Calculated properties

β-(Al0.125Ga0.875)2O3/β-(Al0.75In0.25)2O3 interface grown on β-Ga2O3(001) | a dielectric-dependent hybrid + SOC (remark: this method failed a lab check: barrier for holes) | hole barrier from the first layer into the second layer 0.291 eV